Calculated properties

crystal  symmetry  functional  result
tetragonal FrNa$_2$Se$_4$Ta  I-42m, #121  r2SCAN+rVV10  electron DOS effective mass 1.0 m₀; effective DOS N$_c$ (T = 300 K) 2.7e+19 per cm³; energy separation to the next conduction band 0.17 eV; effective mass (holes) 2.1 m₀; hole DOS mass m$_{dh}$ 5.9 m₀; valence-band effective DOS at 300 K 3.6e+20 per cm³
orthorhombic Pb$_4$S$_5$Sr  Immm, #71  r2SCAN+rVV10  electron DOS effective mass 1.3 m₀; effective DOS N$_c$ (T = 300 K) 3.8e+19 per cm³; energy separation to the next conduction band 0.16 eV; effective mass (holes) 0.26 m₀; hole DOS mass m$_{dh}$ 0.41 m₀; valence-band effective DOS at 300 K 6.6e+18 per cm³
monoclinic MgNa$_2$S$_4$Zr  P2/m, #10  DFT (r2SCAN)  electron DOS effective mass 1.1 m₀; effective DOS N$_c$ (T = 300 K) 3.1e+19 per cm³; energy separation to the next conduction band 1.39 eV; effective mass (holes) 1.1 m₀; hole DOS mass m$_{dh}$ 2.4 m₀; valence-band effective DOS at 300 K 9.4e+19 per cm³
orthorhombic O$_2$W  Pnma, #62  r2SCAN+U  electron DOS effective mass 4.1 m₀; effective DOS N$_c$ (T = 300 K) 2.1e+20 per cm³; energy separation to the next conduction band 0.05 eV; effective mass (holes) 1.5 m₀; hole DOS mass m$_{dh}$ 4.5 m₀; valence-band effective DOS at 300 K 2.4e+20 per cm³
MgMn2O4  Cc  r2SCAN+U  electron DOS effective mass 2.5 m₀; effective DOS N$_c$ (T = 300 K) 1e+20 per cm³; energy separation to the next conduction band of the same spin 0.00 eV; effective mass (holes) 3.2 m₀; hole DOS mass m$_{dh}$ 4.5 m₀; valence-band effective DOS at 300 K 2.4e+20 per cm³
monoclinic C$_{11}$H$_8$Br$_2$N$_4$  Cc, #9  r2SCAN+rVV10  electron DOS effective mass 7.4 m₀; effective DOS N$_c$ (T = 300 K) 5e+20 per cm³; energy separation to the next conduction band 0.00 eV; effective mass (holes) 6.1 m₀; hole DOS mass m$_{dh}$ 5.8 m₀; valence-band effective DOS at 300 K 3.5e+20 per cm³
CsCeAuTe3  Cmcm  r2SCAN+rVV10  electron DOS effective mass 37 m₀; effective DOS N$_c$ (T = 300 K) 5.5e+21 per cm³; energy separation to the next conduction band 0.00 eV; effective mass (holes) 1.1 m₀; hole DOS mass m$_{dh}$ 2.2 m₀; valence-band effective DOS at 300 K 8.4e+19 per cm³
cubic CuHfIrSn  F-43m, #216  DFT (r2SCAN)  electron DOS effective mass 3.5 m₀; effective DOS N$_c$ (T = 300 K) 1.6e+20 per cm³; energy separation to the next conduction band 1.23 eV; effective mass (holes) 0.43 m₀; hole DOS mass m$_{dh}$ 2.9 m₀; valence-band effective DOS at 300 K 1.3e+20 per cm³
orthorhombic Na$_2$O$_6$Si$_2$Zn  Fdd2, #43  DFT (r2SCAN)  electron DOS effective mass 0.48 m₀; effective DOS N$_c$ (T = 300 K) 8.3e+18 per cm³; energy separation to the next conduction band 1.34 eV; effective mass (holes) 10 m₀; hole DOS mass m$_{dh}$ 14 m₀; valence-band effective DOS at 300 K 1.3e+21 per cm³
double perovskite DyO$_6$SbSr$_2$  -  DFT (r2SCAN)  electron DOS effective mass 0.42 m₀; effective DOS N$_c$ (T = 300 K) 6.9e+18 per cm³; energy separation to the next conduction band 0.18 eV
hexagonal As$_3$Cd$_5$ClO$_{12}$  P6$_3$/m, #176  DFT (r2SCAN)  electron DOS effective mass 0.29 m₀; effective DOS N$_c$ (T = 300 K) 3.8e+18 per cm³; energy separation to the next conduction band 2.51 eV; effective mass (holes) 1.4 m₀; hole DOS mass m$_{dh}$ 5.6 m₀; valence-band effective DOS at 300 K 3.4e+20 per cm³
CaAg2TiF8  P2/m  DFT (r2SCAN)  electron DOS effective mass 17 m₀; effective DOS N$_c$ (T = 300 K) 1.7e+21 per cm³; energy separation to the next conduction band 0.11 eV; effective mass (holes) 8.3 m₀; hole DOS mass m$_{dh}$ 11 m₀; valence-band effective DOS at 300 K 9.3e+20 per cm³
monoclinic EuKPSe$_4$  P2$_1$/m, #11  r2SCAN+rVV10  electron DOS effective mass 1.3 m₀; effective DOS N$_c$ (T = 300 K) 3.6e+19 per cm³; energy separation to the next conduction band of the same spin 0.24 eV; hole DOS mass m$_{dh}$ 43 m₀; valence-band effective DOS at 300 K 7e+21 per cm³; VB1–VB2 splitting in the spin channel of the VBM 0.00 eV
triclinic ordered VBr$_{2.5}$Cl$_{0.5}$  P1, #1  r2SCAN+U+rVV10  electron DOS effective mass 9.4 m₀; effective DOS N$_c$ (T = 300 K) 7.2e+20 per cm³; energy separation to the next conduction band of the same spin 0.01 eV; effective mass (holes) 14 m₀; hole DOS mass m$_{dh}$ 15 m₀; valence-band effective DOS at 300 K 1.4e+21 per cm³
K4GeO3(NH2)2  P21/c  DFT (r2SCAN)  electron DOS effective mass 0.48 m₀; effective DOS N$_c$ (T = 300 K) 8.3e+18 per cm³; energy separation to the next conduction band 1.06 eV; effective mass (holes) 17 m₀; hole DOS mass m$_{dh}$ 18 m₀; valence-band effective DOS at 300 K 2e+21 per cm³
YBiO3  R3c  DFT (r2SCAN)  electron DOS effective mass 1.8 m₀; effective DOS N$_c$ (T = 300 K) 6.1e+19 per cm³; energy separation to the next conduction band 0.60 eV; effective mass (holes) 3.6 m₀; hole DOS mass m$_{dh}$ 5.8 m₀; valence-band effective DOS at 300 K 3.5e+20 per cm³
cubic Ge$_3$P$_4$  P-43m, #215  DFT (r2SCAN)  electron DOS effective mass 0.52 m₀; effective DOS N$_c$ (T = 300 K) 9.3e+18 per cm³; energy separation to the next conduction band 0.00 eV; effective mass (holes) 0.40 m₀; hole DOS mass m$_{dh}$ 2.8 m₀; valence-band effective DOS at 300 K 1.2e+20 per cm³
triclinic C$_{21}$H$_{36}$O$_8$  P1, #1  r2SCAN+rVV10  electron DOS effective mass 9.6 m₀; effective DOS N$_c$ (T = 300 K) 7.5e+20 per cm³; energy separation to the next conduction band 0.16 eV; hole DOS mass m$_{dh}$ 18 m₀; valence-band effective DOS at 300 K 1.9e+21 per cm³; E(VB) − E(VB−1) 0.41 eV
orthorhombic Cu$_2$F$_8$Zr  I222, #23  DFT (r2SCAN)  electron DOS effective mass 30 m₀; effective DOS N$_c$ (T = 300 K) 4.2e+21 per cm³; energy separation to the next conduction band of the same spin 0.00 eV; effective mass (holes) 24 m₀; hole DOS mass m$_{dh}$ 15 m₀; valence-band effective DOS at 300 K 1.5e+21 per cm³
BaPuO3  Pm-3m  DFT (r2SCAN)  electron DOS effective mass 5.0 m₀; effective DOS N$_c$ (T = 300 K) 2.8e+20 per cm³; energy separation to the next conduction band of the same spin 0.00 eV; VB1–VB2 splitting in the spin channel of the VBM 0.25 eV
trigonal Ca$_2$Se$_3$Sr  P-3m1, #164  r2SCAN+rVV10  electron DOS effective mass 1.0 m₀; effective DOS N$_c$ (T = 300 K) 2.5e+19 per cm³; energy separation to the next conduction band 1.60 eV; effective mass (holes) 0.78 m₀; hole DOS mass m$_{dh}$ 1.2 m₀; valence-band effective DOS at 300 K 3.1e+19 per cm³
monoclinic AuCl$_6$HgK$_2$  C2/m, #12  r2SCAN+rVV10  electron DOS effective mass 11 m₀; effective DOS N$_c$ (T = 300 K) 8.6e+20 per cm³; energy separation to the next conduction band of the same spin 1.11 eV; effective mass (holes) 7.6 m₀; hole DOS mass m$_{dh}$ 7.0 m₀; valence-band effective DOS at 300 K 4.7e+20 per cm³
AgCe2Li3Se6  C2/m, no. 12  DFT (r2SCAN)  electron DOS effective mass 27 m₀; effective DOS N$_c$ (T = 300 K) 3.5e+21 per cm³; energy separation to the next conduction band 0.00 eV; effective mass (holes) 1.6 m₀; hole DOS mass m$_{dh}$ 3.0 m₀; valence-band effective DOS at 300 K 1.3e+20 per cm³
orthorhombic InLiNa$_2$P$_2$  Ibam, #72  DFT (r2SCAN)  electron DOS effective mass 0.68 m₀; effective DOS N$_c$ (T = 300 K) 1.4e+19 per cm³; energy separation to the next conduction band 0.73 eV; effective mass (holes) 0.76 m₀; hole DOS mass m$_{dh}$ 0.93 m₀; valence-band effective DOS at 300 K 2.2e+19 per cm³
CeAl2CmO6  Imm2  r2SCAN+U  electron DOS effective mass 31 m₀; effective DOS N$_c$ (T = 300 K) 4.4e+21 per cm³; energy separation to the next conduction band of the same spin 0.01 eV; energy separation to the opposite-spin conduction band minimum 0.12 eV; hole DOS mass m$_{dh}$ 22 m₀; valence-band effective DOS at 300 K 2.5e+21 per cm³
tetragonal Br$_4$PdRb$_2$  P4/mmm, #123  r2SCAN+rVV10  electron DOS effective mass 1.4 m₀; effective DOS N$_c$ (T = 300 K) 4.1e+19 per cm³; energy separation to the next conduction band 4.05 eV; effective mass (holes) 5.6 m₀; hole DOS mass m$_{dh}$ 12 m₀; valence-band effective DOS at 300 K 9.8e+20 per cm³
rhombohedral CaCl$_8$Cs$_6$  R-3, #148  r2SCAN+rVV10  electron DOS effective mass 0.50 m₀; effective DOS N$_c$ (T = 300 K) 9e+18 per cm³; energy separation to the next conduction band 0.88 eV; effective mass (holes) 9.5 m₀; hole DOS mass m$_{dh}$ 12 m₀; valence-band effective DOS at 300 K 1e+21 per cm³
CdCl2·2H2O  C2/m  r2SCAN+rVV10  electron DOS effective mass 0.40 m₀; effective DOS N$_c$ (T = 300 K) 6.4e+18 per cm³; energy separation to the next conduction band 2.82 eV; effective mass (holes) 1.8 m₀; hole DOS mass m$_{dh}$ 4.6 m₀; valence-band effective DOS at 300 K 2.5e+20 per cm³
tetragonal Bi$_2$BrO$_4$Tm  P4/mmm, #123  DFT (r2SCAN)  electron DOS effective mass 0.28 m₀; effective DOS N$_c$ (T = 300 K) 3.6e+18 per cm³; energy separation to the next conduction band 2.06 eV; effective mass (holes) 0.96 m₀; hole DOS mass m$_{dh}$ 1.9 m₀; valence-band effective DOS at 300 K 6.4e+19 per cm³
monoclinic BaCs$_2$Nb$_2$O$_7$  C2/m, #12  DFT (r2SCAN)  electron DOS effective mass 1.6 m₀; effective DOS N$_c$ (T = 300 K) 4.9e+19 per cm³; energy separation to the next conduction band 0.07 eV; effective mass (holes) 3.4 m₀; hole DOS mass m$_{dh}$ 6.6 m₀; valence-band effective DOS at 300 K 4.3e+20 per cm³
monoclinic Cs$_2$O$_{12}$Pu$_3$Th  C2/m, #12  DFT (r2SCAN)  electron DOS effective mass 3.1 m₀; effective DOS N$_c$ (T = 300 K) 1.4e+20 per cm³; energy separation to the next conduction band of the same spin 0.12 eV; energy separation to the opposite-spin conduction band minimum 0.58 eV; effective mass (holes) 18 m₀; hole DOS mass m$_{dh}$ 9.3 m₀
trigonal Ag$_2$F$_8$Hf  P-3m1, #164  DFT (r2SCAN)  electron DOS effective mass 3.8 m₀; effective DOS N$_c$ (T = 300 K) 1.9e+20 per cm³; energy separation to the next conduction band of the same spin 0.00 eV; effective mass (holes) 0.62 m₀; hole DOS mass m$_{dh}$ 7.5 m₀; valence-band effective DOS at 300 K 5.2e+20 per cm³